formula  symmetry  system  method  result
Zn2Cd3TeSe4 (1 5 2)  Imm2  terminated by Cd2Se over CdZn2TeSe3, from the bulk band edges  r²SCAN+rVV10  surface electron affinity 4.5 eV
AlLiP2S6  -  tellurium dopant on a phosphorus site (Te_P) in a sheet, 1 of 8 replaced  sX-LDA  electron affinity 5.1 eV
BeZn2Se2Te  P3m1  (11-20) surface, 4.0 Å film  hybrid DFT (HSE06)  surface electron affinity 2.8 eV
ZrMg2O4 (0 1 0)  C2/m  film 8.3 angstroms in thickness  DFT (r2SCAN)  surface electron affinity 2.3 eV
MgTe2 (0 1 0)  Pnnm  film 7.0 angstroms in thickness  DFT-PBEsol  surface electron affinity 4.1 eV
Y2Ba2O5 (0 1 0)  C2/m  terminated by Y2Ba2O5 over Y2Ba2O5, from the bulk band edges  DFT (r2SCAN)  surface electron affinity 0.4 eV
RuSnTe (1 0 -1)  P21/c  terminated by Sn over Te, from the bulk band edges  hybrid DFT (HSE06)  surface electron affinity 4.1 eV
In2BaAs2 (1 0 -1)  P2/m  terminated by In over In and In, from the bulk band edges  hybrid DFT (HSE06)  surface electron affinity 3.8 eV